| crystal | space group | method | result |
|---|---|---|---|
| ThTiO4 | I41/amd | r²SCAN | unit cell volume (Z = 4) 357.8 Å³ |
| TaNbN2 | P-6 | GGA-PBE | unit cell volume (12 atoms) 138.4 Å³ |
| NiCoGeSi | No. 4 | DFT-LDA | unit cell volume (8 atoms) 90.31 Å³; volume per atom 11.29 Å³ |
| La6BiAsO12 | R-3 | SCAN+rVV10 | unit cell volume (hexagonal axes, 60 atoms) 1026 Å³; volume per atom 17.10 Å³ |
| ordered Ge₀.₅Si₀.₅O₂ | No. 9 | r²SCAN | unit cell volume 351.8 Å³; number of atoms in the cell 24 |
| CoTaSi | No. 166 | HISS+SOC | unit cell volume (hexagonal axes) 265.8 Å³; number of formula units Z 6 |
| PtBiCa₂O₆ | No. 14 | r²SCAN | unit cell volume (20 atoms) 260.6 Å³ |
| BaSr2Sc3Sn3H3 | R32 | r²SCAN | unit cell volume (hexagonal axes, Z = 3) 874.8 Å³ |
| TiB | Pnma | PET-OMAD-S (machine-learned potential) | unit cell volume 83.23 Å³; number of formula units Z 4; volume per atom 10.40 Å³ |
| FeSe | No. 67 | rev-vdW-DF2 | unit cell volume 146.7 Å³; number of atoms in the cell 8 |
| TiZrHf₂N₄ | No. 65 | PET-MAD-S 1.6 (machine-learned potential) | unit cell volume 180.1 Å³; number of formula units Z 2 |
| CsCN | No. 59 | DFT-LDA | unit cell volume 167.6 Å³; number of formula units Z 2 |